{"formula": "BaRhF5", "sg": "C2/c", "xc": "DFT (r2SCAN)", "E(VB) − E(VB−1) [eV]": 0.00}
{"formula": "ZnAlF5", "sg": "Immm", "xc": "DFT (r2SCAN)", "E(VB) − E(VB−1) [eV]": 0.26}
{"formula": "Ag₂Mo₂O₅(SeO₃)₂", "sg": "C2/c, monoclinic", "xc": "DFT (r2SCAN)", "E(VB) − E(VB−1) [eV]": 0.00}
{"formula": "Cs₂HgPb", "sg": "Cmcm, orthorhombic", "xc": "DFT (r2SCAN)", "E(VB) − E(VB−1) [eV]": 0.42}
{"formula": "C₅H₇Cl₃N₂O", "sg": "P2₁/c, monoclinic", "xc": "r2SCAN+rVV10", "E(VB) − E(VB−1) [eV]": 0.00}
{"formula": "TlDyS₂", "sg": "R-3m, rhombohedral", "xc": "r2SCAN+rVV10", "E(VB) − E(VB−1) [eV]": 1.04}
{"formula": "GeRuTe", "sg": "P2₁/c, monoclinic", "xc": "DFT (r2SCAN)", "E(VB) − E(VB−1) [eV]": 0.00}
{"formula": "RbSmSe₂", "sg": "R-3m, rhombohedral", "xc": "r2SCAN+rVV10", "E(VB) − E(VB−1) [eV]": 0.00}